Calculated properties

Calculations on Ce1 N5 Pa4 in R-3m, rhombohedral with r2SCAN yield a cohesive energy Ec of 7.13 eV per atom, a density ρ of 12.3 g/cc and a formation enthalpy with spin-orbit coupling of -1.803 eV per atom.